Computed values

## La3Ni6P5 in Pmmn
r2SCAN meta-GGA results
La 5d projected DOS at the Fermi level (states/eV per La atom): 0.52
La 4f projected DOS at the Fermi level (states/eV per La atom): 0.093
Ni 3d projected DOS at the Fermi level (states/eV per Ni atom): 0.80
P 3p projected DOS at the Fermi level (states/eV per P atom): 0.42

## quaternary Heusler CoFeVSi
r2SCAN meta-GGA results
V 3d projected DOS at the Fermi level (states/eV per V atom): 0.57
Fe 3d projected DOS at the Fermi level (states/eV per Fe atom): 0.27
Co 3d projected DOS at the Fermi level (states/eV per Co atom): 0.19
Si 3p projected DOS at the Fermi level (states/eV per Si atom): 0.066

## GaPd₈Si₂ in C2/m, #12
r2SCAN meta-GGA results
Pd 4d projected DOS at the Fermi level (states/eV per Pd atom): 0.26
Ga 4s projected DOS at the Fermi level (states/eV per Ga atom): 0.081
Ga 4p projected DOS at the Fermi level (states/eV per Ga atom): 0.43
Si 3p projected DOS at the Fermi level (states/eV per Si atom): 0.38

## In₃Ir₂Ca₂ in C2/m, #12
r2SCAN meta-GGA results
Ca 3d projected DOS at the Fermi level (states/eV per Ca atom): 0.26
Ir 5d projected DOS at the Fermi level (states/eV per Ir atom): 0.42
In 5s projected DOS at the Fermi level (states/eV per In atom): 0.060
In 5p projected DOS at the Fermi level (states/eV per In atom): 0.39

## Rh2CuZn3 in P4/mmm
r2SCAN meta-GGA results
Rh 4d projected DOS at the Fermi level (states/eV per Rh atom): 0.40
Cu 3d projected DOS at the Fermi level (states/eV per Cu atom): 0.049
Zn 3d projected DOS at the Fermi level (states/eV per Zn atom): 0.012

## InZnRh₂ in Fm3̄m, #225
r2SCAN meta-GGA results
Rh 4d projected DOS at the Fermi level (states/eV per Rh atom): 0.49
Zn 3d projected DOS at the Fermi level (states/eV per Zn atom): 0.010
In 5s projected DOS at the Fermi level (states/eV per In atom): 0.031
In 5p projected DOS at the Fermi level (states/eV per In atom): 0.14

## SnFeHf in P6̄2m, #189
r2SCAN meta-GGA results
Hf 5d projected DOS at the Fermi level (states/eV per Hf atom): 0.28
Fe 3d projected DOS at the Fermi level (states/eV per Fe atom): 0.56
Sn 5s projected DOS at the Fermi level (states/eV per Sn atom): 0.008
Sn 5p projected DOS at the Fermi level (states/eV per Sn atom): 0.11

## In₃PdRu₂Sc₃ in P6̄2m, #189
r2SCAN meta-GGA results
Sc 3d projected DOS at the Fermi level (states/eV per Sc atom): 0.86
Ru 4d projected DOS at the Fermi level (states/eV per Ru atom): 0.88
Pd 4d projected DOS at the Fermi level (states/eV per Pd atom): 0.19
In 5s projected DOS at the Fermi level (states/eV per In atom): 0.044
In 5p projected DOS at the Fermi level (states/eV per In atom): 0.71

## Pb₄CdRb₃ in Pmmn, #59
r2SCAN meta-GGA results
Cd 4d projected DOS at the Fermi level (states/eV per Cd atom): 0.004
Pb 6s projected DOS at the Fermi level (states/eV per Pb atom): 0.031
Pb 6p projected DOS at the Fermi level (states/eV per Pb atom): 0.43

## Ga₁₅Zn in P6̄m2, #187
r2SCAN meta-GGA results
Zn 3d projected DOS at the Fermi level (states/eV per Zn atom): 0.013
Ga 4s projected DOS at the Fermi level (states/eV per Ga atom): 0.11
Ga 4p projected DOS at the Fermi level (states/eV per Ga atom): 0.27

## Zn₃Mn₂Cr₄N₃ in C2/c, #15
r2SCAN meta-GGA results
Cr 3d projected DOS at the Fermi level (states/eV per Cr atom): 0.51
Mn 3d projected DOS at the Fermi level (states/eV per Mn atom): 0.26
Zn 3d projected DOS at the Fermi level (states/eV per Zn atom): 0.008
N 2p projected DOS at the Fermi level (states/eV per N atom): 0.054

## Cr₂WB₄ in Immm, #71
r2SCAN meta-GGA results
W 5d projected DOS at the Fermi level (states/eV per W atom): 0.36
Cr 3d projected DOS at the Fermi level (states/eV per Cr atom): 0.67
B 2p projected DOS at the Fermi level (states/eV per B atom): 0.070